- triclinic Sc2MnS2Se2 (P1, #1): GGA-PBEsol net magnetization 0.71 μ_B/atom
- tetragonal CuYbAs2 (P4/nmm, #129): r²SCAN net magnetization 0.00 μ_B/atom
- orthorhombic IrTi2Hf (Immm, #71): r²SCAN net magnetization 0.00 μ_B/atom
- tetragonal AgFeLa2C (P4/mmm, #123): r²SCAN net magnetization 0.00 μ_B/atom
- monoclinic Al2Ag5 (C2/c, #15): r²SCAN net magnetization 0.00 μ_B/atom
- triclinic SrNbB2O6 (P-1, #2): r²SCAN net magnetization 0.10 μ_B/atom
- YScC (C2/m): r2SCAN+rVV10 net magnetization 0.10 μ_B/atom
- monoclinic OsHCl6 (C2/m, #12), under 2 GPa pressure: r2SCAN0 net magnetization 0.00 μ_B/atom
- rhombohedral Pu3Rb3SbSe8 (R-3m, #166): r2SCAN+rVV10 net magnetization 0.93 μ_B/atom
- orthorhombic IrRuCa (Imma, #74): r²SCAN net magnetization 0.44 μ_B/atom
- tetragonal Ga4NiCo3 (P4/mmm, #123): r²SCAN net magnetization 0.00 μ_B/atom
- V2SF4 (P4/nmm): r2SCAN+U net magnetization 0.00 μ_B/atom